Ga2GeSb (space group Cm)
functional: r2SCAN+rVV10
calculated density: 5.50 g cm⁻³
energy relative to competing phases: 69 meV per atom
atomization energy per atom: 3.26 eV per atom
density of states at the Fermi level: 0.20 per eV per atom

potassium metagallate (space group Ima2)
functional: r²SCAN
calculated density: 3.80 g cm⁻³
energy relative to competing phases: 27 meV per atom
atomization energy per atom: 4.36 eV per atom
experimental value: KGaO2 (Pbca): density = 3.78 g/cm³

LaYIn2O6 (space group P4/mmm)
functional: r²SCAN
calculated density: 6.597 g cm⁻³
mean distance to the closest neighbouring atom: 2.221 Å
a: 4.115 Å
lattice parameter c: 8.227 Å
mean distance d_avg of the 6 nearest atoms from the In site: 2.057 Å

Ti2AuGa (space group P4/mmm)
functional: r²SCAN
calculated density: 9.25 g cm⁻³
energy relative to competing phases: -9 meV per atom
atomization energy per atom: 4.42 eV per atom
density of states at the Fermi level: 0.49 per eV per atom

α-antimony(III) telluride
functional: rev-vdW-DF2
calculated density: 6.34 g cm⁻³
energy relative to competing phases: -31 meV per atom
density of states at the Fermi level: 0.00 per eV per atom
experimental value: density = 6.505 g/cm³ (trigonal)

CaSn2O5 (space group Cmcm)
functional: r²SCAN
calculated density: 5.20 g cm⁻³
energy relative to competing phases: 96 meV per atom
atomization energy per atom: 4.99 eV per atom

Cu3Au-type PtCu3, +1% strain applied along the [110] axis
functional: r²SCAN
calculated density: 12.78 g cm⁻³
mean distance to the closest neighbouring atom: 2.602 Å
shortest center-to-vertex distance in the Cu coordination polyhedron: 2.602 Å
distance from copper to the furthest atom in its first coordination sphere: 2.631 Å
mean transverse normal strain: -0.345 %

Sc5HfAg4 (space group P4/mmm)
functional: r²SCAN
calculated density: 6.739 g cm⁻³
mean distance to the closest neighbouring atom: 2.973 Å
a: 3.345 Å
lattice parameter c: 18.38 Å
mean distance d_avg of the 8 nearest atoms from the Ag site: 2.953 Å

amorphous Si68Ca32 oxynitride with 58% N
functional: r2SCAN+rVV10
remark: a learned potential made the glass
mass density (ρ): 2.94 g cm⁻³

melt-quenched amorphous Y2O3-doped SiO2 (7.5 mol% Y2O3)
functional: r2SCAN+rVV10
remark: a learned potential made the glass
mass density (ρ): 2.705 g cm⁻³
elastic modulus (E): 72.688 GPa
mean cationic coordination number ⟨CN⟩: 4.271
average bond distance: 1.750 Å
formation energy per atom: -3.069 eV per atom

amorphous Sn34Zn29Hf23Ga14 oxide
functional: r2SCAN+rVV10
remark: a learned potential made the glass
mass density (ρ): 6.865 g cm⁻³
elastic modulus (E): 111.568 GPa
mean cationic coordination number ⟨CN⟩: 5.346
average bond distance: 2.038 Å
formation energy per atom: -2.239 eV per atom

melt-quenched amorphous HfO2-Ta2O5-WO3 (22.7 mol% Ta2O5 and 19.6 mol% WO3, balance HfO2)
functional: r2SCAN+rVV10
remark: a learned potential made the glass
mass density (ρ): 7.814 g cm⁻³
elastic modulus (E): 91.228 GPa
mean cationic coordination number ⟨CN⟩: 5.905
average bond distance: 2.015 Å
formation energy per atom: -3.147 eV per atom

La5Ir2B6 (space group R-3m)
functional: r²SCAN
calculated density: 8.08 g cm⁻³
energy relative to competing phases: 100 meV per atom
atomization energy per atom: 6.03 eV per atom
density of states at the Fermi level: 0.40 per eV per atom

KY2Au4 (space group I4/mmm)
functional: r²SCAN
calculated density: 9.74 g cm⁻³
energy relative to competing phases: 61 meV per atom
atomization energy per atom: 3.98 eV per atom
density of states at the Fermi level: 0.52 per eV per atom

ZrTa3N6 (space group Ia-3)
functional: r²SCAN
calculated density: 10.00 g cm⁻³
energy relative to competing phases: 39 meV per atom
atomization energy per atom: 7.20 eV per atom
density of states at the Fermi level: 0.36 per eV per atom

In2MoO6 (space group P321)
functional: r²SCAN
calculated density: 6.37 g cm⁻³
energy relative to competing phases: 53 meV per atom
atomization energy per atom: 4.97 eV per atom

Ca3AsN (space group Pm-3m)
functional: r²SCAN
calculated density: 3.26 g cm⁻³
energy relative to competing phases: 6 meV per atom
atomization energy per atom: 4.07 eV per atom

C8H8O2Se2 (space group P-1)
functional: HSE06+D3
calculated density: 2.150 g cm⁻³
mean distance to the closest neighbouring atom: 1.219 Å
a: 4.037 Å
lattice parameter b: 5.716 Å
lattice parameter c: 10.05 Å
mean distance d_avg of the 2 nearest atoms from the Se site: 1.897 Å

melt-quenched amorphous Sc2O3-doped Ta2O5 (12 mol% Sc2O3)
functional: r2SCAN+rVV10
remark: a learned potential made the glass
mass density (ρ): 7.29 g cm⁻³

BSe (space group R-3m)
functional: r2SCAN+D3(BJ)
calculated density: 4.610 g cm⁻³
mean distance to the closest neighbouring atom: 1.885 Å
a: 3.251 Å
lattice parameter c: 21.20 Å
mean distance d_avg of the 3 nearest atoms from the Se site: 2.090 Å

willemite-II silicon nitride (space group I-43d)
functional: r²SCAN
calculated density: 3.48 g cm⁻³
energy relative to competing phases: 100 meV per atom
atomization energy per atom: 5.92 eV per atom
experimental value: Si3N4 (hexagonal): density = 3.2 g/cm³ (293 K), cohesive energy = 5.93 eV per atom (atomization energy from thermochemical data at 298 K)

CaPd3Si2 (space group Imma)
functional: r²SCAN
calculated density: 6.87 g cm⁻³
atomization energy per atom: 4.77 eV per atom
density of states at the Fermi level: 0.354 per eV per atom

La2AlI2 (space group P-3m1)
functional: r²SCAN
calculated density: 4.75 g cm⁻³
energy relative to competing phases: 135 meV per atom
atomization energy per atom: 3.88 eV per atom
density of states at the Fermi level: 0.40 per eV per atom

CaNi2(O2)(PO4)2 (space group Fddd)
functional: r2SCAN+U
calculated density: 3.85 g cm⁻³

Ir2N (space group P-3m1)
functional: r2SCAN+rVV10
calculated density: 18.12 g cm⁻³
atomization energy per atom: 6.25 eV per atom
density of states at the Fermi level: 0.777 per eV per atom

TiAuIn (space group P63/mmc)
functional: r²SCAN
calculated density: 10.6 g cm⁻³

melt-quenched amorphous Nb2O5-ZrO2-TeO2 (33.8 mol% TeO2 and 25.4 mol% ZrO2, balance Nb2O5)
functional: r2SCAN+rVV10
remark: a learned potential made the glass
mass density (ρ): 4.86 g cm⁻³

Sr2YCoO5 (space group Pbcm)
functional: r2SCAN+U
calculated density: 5.35 g cm⁻³
energy relative to competing phases: 58 meV per atom

Li2NiN (space group P-3m1)
functional: r²SCAN
calculated density: 3.38 g cm⁻³
energy relative to competing phases: -15 meV per atom
atomization energy per atom: 3.56 eV per atom
density of states at the Fermi level: 0.18 per eV per atom

LuB2C2 (space group P4/mbm)
functional: r²SCAN
calculated density: 7.57 g cm⁻³
energy relative to competing phases: 30 meV per atom
atomization energy per atom: 6.87 eV per atom
density of states at the Fermi level: 0.15 per eV per atom

β-copper tetraborate
functional: r2SCAN+U
calculated density: 4.07 g cm⁻³
energy relative to competing phases: 22 meV per atom

MoIr (space group I41/amd), without spin polarization
functional: r²SCAN
calculated density: 16.14 g cm⁻³
atomization energy per atom: 6.56 eV per atom
density of states at the Fermi level: 0.853 per eV per atom